Computed values

Formula  Space group  System  Functional  Result
Ni2CuSn  Fm-3m  -  r2SCAN meta-GGA  net magnetization 0.00 μB per atom
CsZn4(BO3)(PO4)2  P21/m  -  r2SCAN meta-GGA  elastic stiffness constant C11 105 GPa; elastic stiffness constant C12 44.0 GPa; elastic stiffness constant C13 33.4 GPa; elastic stiffness constant C22 96.9 GPa; elastic stiffness constant C23 30.2 GPa; elastic stiffness constant C33 76.6 GPa
monoclinic NaLiScCl5  No. 15  -  HSE06 hybrid DFT  theoretical direct gap Eg^dir 5.26 eV; theoretical electronic band gap Eg with SOC included 5.25 eV
CaIrB  C2/m  (110) surface, 10.9 Å film  HISS  theoretical bandgap energy 0.00 eV